{"compound": "La3PtSe2", "space_group": "Immm", "method": "r2SCAN+rVV10", "imaginary part of the dielectric constant due to interband transitions at 3 eV": 3.9, "imaginary part of the dielectric constant due to interband transitions at 5 eV": 9.5}
{"compound": "(110) full-Heusler MgPd2Sb surface", "system": "thickness t = 9.1 Å", "method": "PET-MAD-S 1.6 (machine-learned potential)", "surface energy [J m-2]": 0.76}
{"compound": "Hf2FeCo", "space_group": "P4/mmm", "method": "r2SCAN+SOC", "spin magnetisation [T]": 0.22}
{"compound": "V2Mn3Ga", "space_group": "Cmmm", "method": "r2SCAN meta-GGA", "3d orbital population per V atom (occupied states)": 3.9, "occupied V 3d band center relative to the Fermi level [eV]": -1.94, "3d orbital population per Mn atom (occupied states)": 5.8, "occupied Mn 3d band center relative to the Fermi level [eV]": -2.60, "4s orbital population per Ga atom (occupied states)": 1.2, "occupied Ga 4s band center relative to the Fermi level [eV]": -7.36}
{"compound": "VO (vanadium(II) oxide)", "space_group": "Pmmn", "system": "600 K", "method": "r2SCAN+U", "cutoff frequency for 50% of the phonon heat transport in 100 nm grains [1/cm]": 164, "cutoff frequency for 90% of the phonon heat transport in 100 nm grains [1/cm]": 274}
{"compound": "InGa3P2As2", "space_group": "R3m", "system": "[0001]–[1-100] shear strain: +2.25%", "method": "r2SCAN meta-GGA", "remark": "without LO-TO splitting", "highest-frequency Γ mode without LO–TO splitting [1/cm]": 365}
{"compound": "LuPt2Si2", "space_group": "P4/nmm", "method": "r2SCAN meta-GGA", "Fermi-level density of states g(E_F) in the presence of SOC [per eV per atom]": 0.47, "E_coh (SOC) [eV atom⁻¹]": 5.82}
{"compound": "MgGeP2 (magnesium germanium diphosphide)", "space_group": "I-42d", "system": "external pressure of 3 GPa", "method": "MS2", "volume per atom [Å3/atom]": 21.2}